Computed values

K2Hg2PtCl8 [C2/m] was studied in r2SCAN+rVV10 shifted to the HSE06 gap, where its refractive index n for 589 nm light polarised at 16° to the c axis equals 1.87, its index of refraction along b at a wavelength of 589 nm equals 1.87 and its index of refraction at 34° to the a-axis for a wavelength of 589 nm equals 2.07.
Within r2SCAN shifted to the HSE06 gap, monoclinic Na3LaBi2S6 [#12] is found to have a n(589 nm, E ⊥ ab) of 2.69, a refractive index along the a axis at 589 nm of 2.93 and an index of refraction along b at a wavelength of 589 nm of 2.93.
Within r2SCAN shifted to the HSE06 gap, monoclinic YBiO2Se [#11] is found to have an index of refraction along b at a wavelength of 589 nm of 2.63, a principal refractive index at 589 nm (axis close to the bc-plane normal) of 2.65 and a refractive index n for 589 nm light polarised at 8° to the c axis of 2.81.
C6H4Cl4GaNSTe [P-1] was studied in r2SCAN+rVV10 shifted to the HSE06 gap, where its index of refraction at 32° to the a-axis for a wavelength of 589 nm equals 1.78, its refractive index n for 589 nm light polarised at 45° to the c axis equals 2.46 and its refractive index n at 49° from [010] (λ = 589 nm) equals 3.51.
monoclinic Rb2NaUCl8 [#10] was studied in r2SCAN+U shifted to the HSE06 gap, where its refractive index for 589 nm light polarised parallel to the c-axis equals 1.66, its refractive index along a* (λ = 589 nm) equals 1.67 and its index of refraction along b at a wavelength of 589 nm equals 1.70.
Within r2SCAN+rVV10 shifted to the HSE06 gap, tetragonal BaAl2Te4 [#125] is found to have an index of refraction at 589 nm for light polarized perpendicular to the c-axis of 2.67 and a refractive index for 589 nm light polarised parallel to the c-axis of 2.88.
Within r2SCAN+U shifted to the HSE06 gap, tetragonal KVCl2F [#123] is found to have an index of refraction at 589 nm for light polarized perpendicular to the c-axis of 1.72 and a refractive index for 589 nm light polarised parallel to the c-axis of 1.63.
Within r2SCAN+rVV10 shifted to the HSE06 gap, rhombohedral CsLiTlSb [#160] is found to have an index of refraction at 589 nm for light polarized perpendicular to the c-axis of 4.05 and a refractive index for 589 nm light polarised parallel to the c-axis of 2.97.
monoclinic Rb2ThI4Cl2 [#12] was studied in r2SCAN+rVV10 shifted to the HSE06 gap, where its refractive index n for 589 nm light polarised at 48° to the c axis equals 1.90, its index of refraction at 40° to the a-axis for a wavelength of 589 nm equals 2.00 and its index of refraction along b at a wavelength of 589 nm equals 2.03.
monoclinic Ge7Si9 [#6] was studied in r2SCAN shifted to the HSE06 gap, where its index of refraction along b at a wavelength of 589 nm equals 4.09, its principal refractive index at 589 nm (axis close to the bc-plane normal) equals 4.10 and its refractive index n for 589 nm light polarised at 5° to the c axis equals 4.12.
Within r2SCAN+rVV10 shifted to the HSE06 gap, monoclinic Ag(O2)2F [#12] is found to have an index of refraction at 33° to the a-axis for a wavelength of 589 nm of 1.95, an index of refraction along b at a wavelength of 589 nm of 2.02 and a refractive index n for 589 nm light polarised at 48° to the c axis of 2.33.
Within r2SCAN shifted to the HSE06 gap, tetragonal K5Pr4Si4O16F [#82] is found to have an index of refraction at 589 nm for light polarized perpendicular to the c-axis of 1.76 and a refractive index for 589 nm light polarised parallel to the c-axis of 1.74.
Within r2SCAN+rVV10 shifted to the HSE06 gap, orthorhombic Cs3Zn(NO3)I4 [#62] is found to have a refractive index along the a axis at 589 nm of 1.84, an index of refraction along b at a wavelength of 589 nm of 1.86 and a refractive index for 589 nm light polarised parallel to the c-axis of 1.81.
monoclinic Rb2NpSnSe4 [#10] was studied in r2SCAN+rVV10 shifted to the HSE06 gap, where its refractive index for 589 nm light polarised parallel to the c-axis equals 2.57, its refractive index along a* (λ = 589 nm) equals 2.66 and its index of refraction along b at a wavelength of 589 nm equals 2.74.
Within r2SCAN+rVV10 shifted to the HSE06 gap, orthorhombic CaLaCuSe3 [#63] is found to have a refractive index along the a axis at 589 nm of 2.87, an index of refraction along b at a wavelength of 589 nm of 2.86 and a refractive index for 589 nm light polarised parallel to the c-axis of 2.88.
monoclinic Ag2TeSe2S [#9] was studied in r2SCAN+rVV10 shifted to the HSE06 gap, where its index of refraction along b at a wavelength of 589 nm equals 3.99, its refractive index n for 589 nm light polarised at 47° to the c axis equals 4.25 and its index of refraction at 24° to the a-axis for a wavelength of 589 nm equals 4.99.